PBEsol run on Al₂Ga₂In₃As₇ [I-4m2] (remark: doubtful: the gap is so narrow that the bands may be inverted) finished: conduction-band effective mass = 0.03 m_e